Computed values

Chevrel phase CaMo6S8 by r²SCAN with the coupling to phonons -> γ (r2SCAN) 68.93 mJ/(mol K²)
CaRu2Si2 (I4/mmm, no. 139) by r²SCAN with the coupling to phonons -> γ (r2SCAN) 3.85 mJ/(mol K²)